Calculated properties

| Formula | Symmetry | System | Method | Tensile surface stress averaged over directions [N/m] |
|---|---|---|---|---|
| cotunnite-type strontium hydride | - | (100) surface, H-terminated, with H and Sr beneath | r2SCAN | 0.5 |
| beta-osmium tetraphosphide | - | (111) surface, P-terminated, with P and Os beneath | r2SCAN | 0.5 |
| TlCu2S2 | I4/mmm | (101) surface, ending in half a plane of Tl over Cu | r2SCAN | -0.1 |
| ZnTaO3 | P-1 | (102) surface, ending in O over O and Zn | r2SCAN | 2.3 |
| Ca5AgO6 | C2/m | (10-1) surface, ending in O over Ca5AgO4 | r2SCAN | 1.9 |
| CdC<sub>10</sub>N<sub>2</sub>H<sub>8</sub>I<sub>2</sub> | #65 | (021) surface, terminated by 4 H, with C<sub>4</sub>I beneath | r2SCAN+rVV10 | 0.1 |
| Zr<sub>4</sub>AlC<sub>3</sub> | #194 | (10-10) surface, terminated by Al (out of Zr<sub>2</sub>AlC<sub>2</sub>), with 2 Zr (out of Zr<sub>4</sub>C<sub>2</sub>), 2 C (out of Zr<sub>2</sub>AlC<sub>2</sub>), Zr<sub>2</sub>Al (out of Zr<sub>2</sub>AlC<sub>2</sub>), Zr<sub>2</sub>C<sub>2</sub> (out of Zr<sub>4</sub>C<sub>2</sub>), Zr<sub>2</sub>C<sub>2</sub> (out of Zr<sub>2</sub>AlC<sub>2</sub>) and Zr<sub>2</sub>AlC<sub>2</sub> beneath | r2SCAN | 1.0 |
| YPdSn | #62 | (001) surface, PdSn-terminated, with Y beneath | r2SCAN | 1.5 |
| Zn2Sn2Sb3P | C2 | (001) surface, ending in half a plane of Sb over Zn | r2SCAN+rVV10 | 1.5 |
| ordered CoGa<sub>0.5</sub>Al<sub>0.5</sub> | #123 | (111) surface, Co<sub>2</sub>GaAl-terminated, with Co<sub>2</sub>GaAl beneath | r2SCAN | 2.8 |
| ω-Zr | P6/mmm | (0001) surface, ending in half a plane of Zr over 2 Zr | r2SCAN | 1.0 |
| Ir<sub>2</sub>Si | #62 | (001) surface, Ir-terminated, with Si beneath | r2SCAN | 3.5 |
| perovskite samarium nickelate | #62 | (100) surface, terminated by 2 O, with Sm beneath | r2SCAN | 1.2 |
| Sc<sub>3</sub>ZnO | #221 | (111) surface, terminated by half a plane of O, with Sc<sub>3</sub>Zn beneath | r2SCAN | 0.9 |
| tetragonal spinel copper manganite | - | (101) surface, terminated by half a plane of Mn, with Cu beneath | r2SCAN | -0.5 |
| Y2Mn2B2C | C2/m | (20-1) surface, ending in half a plane of C over Y | r2SCAN | 1.4 |
| AgMnInTe<sub>3</sub> | #8 | (010) surface, AgMnInTe<sub>3</sub>-terminated, with AgMnInTe<sub>3</sub> beneath | r2SCAN+rVV10 | 0.4 |
| Na4CdP2 | R-3m | (10-14) surface, ending in Na (out of NaP) over P (out of NaP) and Na | r2SCAN+rVV10 | 0.4 |
| NaCl-type lanthanum arsenide | - | (110) surface, terminated by half a plane of LaAs, with LaAs beneath | r2SCAN+rVV10 | 0.5 |
| Ba<sub>2</sub>Ge<sub>2</sub>Te<sub>5</sub> | #33 | (010) surface, Te-terminated, with Ge, Te, Ba, Ba and Te beneath | r2SCAN+rVV10 | 0.0 |
| Ba<sub>2</sub>BiZrO<sub>6</sub> | #2 | (100) surface, terminated by half a plane of Bi, with O beneath | r2SCAN | 1.1 |
| HgBeSe<sub>2</sub> | #122 | (110) surface, Se-terminated, with HgBe beneath | r2SCAN | 0.4 |
| CsTi2Cl7 | P21/m | (100) surface, ending in Cs over Cl | r2SCAN+U+rVV10 | 0.0 |
| A15 Nb<sub>3</sub>Ga | - | (211) surface, Nb-terminated, with NbGa beneath | r2SCAN | 1.5 |